First-principles data

PBEsol, quasi-harmonic to first order, at constant pressure, with the electrons' part, if any run on Lu3ThSn2C2 (space group P3m1) finished: heat capacity at constant pressure at 300 K by PBEsol = 185.6 J/(mol K)